First-principles data

## Cr2CoSe4 (100) surface [C2/m], Cr termination above Se
DFT (r2SCAN) results
outward displacement of the outermost Cr atoms relative to the slab centre: -2.57 Å

## Bi2CuKO2Se2 [P-4m2], at the lattice parameters of AgCuBi2O2Se2
hybrid DFT (HSE06) results
me*: 0.24 mₑ

## RhSn2 on Ge(001)
DFT (r2SCAN) results
interfacial energy γ: 0.78 J/m2

## Zr5In2C3 [R-3m], (0001) surface, ending in Zr over C and, on the other side, ending in In over Zr and C
DFT (r2SCAN) results
mean specific surface energy: 1.70 J/m2
mean direction-averaged surface stress (tensile positive): 1.9 N/m